* ordered Sn0.5Si0.5O2 (space group C2221, orthorhombic): r²SCAN volume of the conventional unit cell 386.3 Å³, number of atoms in the cell 24
* Na2Ni3O6 (space group C2/m, monoclinic): r2SCAN+U cell volume (Z = 2) 229.2 Å³
* orthorhombic silicon disulfide: MACE-MPA-0+D3(BJ) (machine-learned potential) volume of the conventional unit cell (Z = 4) 290.3 Å³, volume per atom 24.19 Å³
* Co5PtAl6 (space group Cmmm, orthorhombic): GGA-PBEsol unit cell volume 283.3 Å³, number of atoms in the cell 24
* Fe5O8 (space group P43212, tetragonal): HSE unit cell volume (Z = 4) 575.6 Å³, volume per atom 11.07 Å³
* BaPdZn3 (space group Pm-3m): GGA-PBEsol unit cell volume (Z = 1) 114.4 Å³
* AgAu2Al2 (space group P4/mbm, tetragonal): r²SCAN unit cell volume 169.6 Å³, number of formula units Z 2, volume per atom 16.96 Å³
* TiW (space group Cmmm, orthorhombic): PET-OMAD-S (machine-learned potential) volume of the unit cell 62.50 Å³, number of atoms in the cell 4, volume per atom 15.62 Å³
* BaSr3Mg2Sb2As2 (space group Cm): r²SCAN cell volume 653.7 Å³, number of formula units Z 2, volume per atom 32.69 Å³
* LuGe2 (space group Cmmm): r²SCAN unit cell volume (12 atoms) 240.6 Å³
* NaLaS2 (sodium lanthanum sulfide) (space group R-3m, rhombohedral): MACE-MPA-0 (machine-learned potential) volume of the conventional unit cell (hexagonal axes, 12 atoms) 313.3 Å³, volume per atom 26.11 Å³
* C12H6Cl4 (space group C2/c, monoclinic): r2SCAN+rVV10 volume of the unit cell 1111 Å³, number of atoms in the cell 88
* ordered TlSi0.25Ge0.75P (space group Cm, monoclinic): rMS-RPBEl unit cell volume 627.2 Å³, number of atoms in the cell 24
* Cs4TlI5 (space group I4, tetragonal): r2SCAN+SOC unit cell volume 1120 Å³, number of atoms in the cell 20, volume per atom 56.01 Å³
* Ruddlesden–Popper Sr3V2O7: GGA-PBEsol conventional cell volume 290.8 Å³, number of formula units Z 2
* CaCdCu4 (space group F-43m): PET-MAD-S 1.6 (machine-learned potential) conventional cell volume 368.6 Å³, number of formula units Z 4
* AlGa2P3 (space group P3m1, trigonal): r²SCAN cell volume (6 atoms) 121.9 Å³
* C13H11CuNO4 (space group Cc, monoclinic): r2SCAN+rVV10 volume of the conventional unit cell (Z = 4) 1104 Å³
* Ga2Al3Sb5 (space group Imm2, orthorhombic): GGA-PBEsol cell volume V 581.0 Å³, number of formula units Z 2
* L12 LaTl3 (space group Pm-3m, cubic): WC volume of the conventional unit cell 110.1 Å³, number of atoms in the cell 4
* Na6MnCl8 (space group Fm-3m): r2SCAN+U cell volume 1394 Å³, number of atoms in the cell 60, volume per atom 23.24 Å³
* Cu3Zn2Sb (space group P-3m1, trigonal): r2SCAN+SOC unit cell volume 90.01 Å³, number of atoms in the cell 6
* L21 Co2TaAl: GGA-PBEsol unit-cell volume (16 atoms) 204.2 Å³
* BaTeO4 (barium tellurate) (space group P21/c, monoclinic): r²SCAN conventional cell volume 407.1 Å³, number of formula units Z 4
* HfGeSiN4 (space group Pm): PET-OMAD-S+D3(BJ) (machine-learned potential) volume of the unit cell 171.8 Å³, number of atoms in the cell 14
* Ru2IrSi3 (space group P4/mmm, tetragonal): r²SCAN volume of the unit cell 76.00 Å³, number of atoms in the cell 6
* Ti2NbVO8 (space group Immm, orthorhombic): SevenNet-l3i5 (machine-learned potential) unit cell volume 268.1 Å³, number of atoms in the cell 24
* NaAuHfO3 (space group C2/c): r²SCAN volume of the unit cell 694.1 Å³, number of atoms in the cell 48
* NaBa4CuO4(CO3)2 (space group I-42m): HSE cell volume V (36 atoms) 526.3 Å³, volume per atom 14.62 Å³
* ordered HgS0.5Se0.5 (space group P3m1, trigonal): PBEsol+D3(BJ) conventional cell volume (4 atoms) 106.7 Å³, volume per atom 26.68 Å³
* TaRu2In (space group Fm-3m, cubic): HSE12s unit cell volume (16 atoms) 249.4 Å³
* Sr2FeCuP2 (space group P-6m2, hexagonal): r²SCAN (remark: not the ground state) volume of the conventional unit cell (6 atoms) 127.8 Å³